Calculated properties

## trigonal LuLa₃O₆ (space group #156)
DFT (LDA) results
unit-cell volume: 147.0 Å³
number of formula units Z: 1

## cubic RuZrBa₂O₆ (space group #225)
SevenNet-l3i5 (machine-learned potential) results
unit-cell volume (40 atoms): 572.6 Å³
volume per atom: 14.31 Å³

## hexagonal Zn₂Cs₂SbP (space group #187)
DFT-PBEsol results
unit-cell volume (6 atoms): 189.3 Å³

## monoclinic BiCa₂I (space group #15)
r2SCAN+rVV10 results
unit-cell volume: 1106 Å³
number of atoms in the cell: 32

## monoclinic Sn₂ZrY (space group #6)
HSE03 results
unit-cell volume: 99.74 Å³
number of formula units Z: 1

## tetragonal CaSiN₂ (space group #122)
DFT-r2SCAN results
unit-cell volume: 191.7 Å³
number of formula units Z: 4

## tetragonal Zr₅CN₄ (space group #87)
DFT-r2SCAN results
unit-cell volume: 245.2 Å³
number of formula units Z: 2

## CeAsS (space group P4/nmm)
DFT-PBE results
unit-cell volume (6 atoms): 131.8 Å³

## tetragonal GaCd₃In₄Zr₈ (space group #139)
PET-OMAD-S (machine-learned potential) results
unit-cell volume (Z = 2): 658.1 Å³

## triclinic LiCs₃BSe₄ (space group #2)
DFT-PBE results
unit-cell volume (18 atoms): 679.7 Å³

## trigonal Zn₂CaAs₂ (space group #164)
DFT-r2SCAN results
unit-cell volume: 104.5 Å³
number of formula units Z: 1

## tetragonal Mo₁₆Ta₁₈RaAs₄ (space group #123)
r2SCAN+rVV10 results
unit-cell volume: 695.8 Å³
number of atoms in the cell: 39

## monoclinic Bi₁₆Al₃₁FeSb₁₆ (space group #5)
r2SCAN+rVV10 results
unit-cell volume: 3894 Å³
number of atoms in the cell: 128

## Ta5Ge3B (space group P63/mcm)
DFT-r2SCAN results
unit-cell volume: 272.3 Å³
number of formula units Z: 2
volume per atom: 15.13 Å³

## rhombohedral PbRaCl₆ (space group #148)
DFT-HSE06 results
unit-cell volume (hexagonal axes, Z = 3): 697.4 Å³

## L12 Pt₃Mn (space group #221)
WC results
unit-cell volume: 58.71 Å³
number of atoms in the cell: 4
volume per atom: 14.68 Å³

## monoclinic Ga2S3 (space group Cc)
DFT-r2SCAN results
unit-cell volume (20 atoms): 439.4 Å³

## Ir2PtNiAl4 (space group Pm)
DFT-PBEsol results
unit-cell volume: 108.7 Å³
number of atoms in the cell: 8

## tetragonal Al₄CON₂ (space group #121)
DFT-r2SCAN results
unit-cell volume: 172.3 Å³
number of formula units Z: 2

## tetragonal PdPt₅Nb₄ (space group #123)
PET-MAD-S 1.6 (machine-learned potential) results
unit-cell volume: 160.5 Å³
number of atoms in the cell: 10

## monoclinic KHgS₃C₃N₃ (space group #11)
DFT-r2SCAN results
unit-cell volume: 461.6 Å³
number of formula units Z: 2

## orthorhombic In₂RhLa (space group #63)
SevenNet-l3i5 (machine-learned potential) results
unit-cell volume: 378.9 Å³
number of formula units Z: 4

## SrBiMnFeO6 (space group R3)
r2SCAN+U+rVV10 results
unit-cell volume (hexagonal axes, Z = 3): 346.8 Å³

## orthorhombic LuMgNO (space group #51)
DFT-PBEsol results
unit-cell volume (8 atoms): 107.7 Å³